First-principles data

Co3 Cu3 Ni2 [P2/m] was studied in SevenNet-l3i5 (machine-learned potential), where its unit cell volume (Z = 1) equals 89.10 Å³.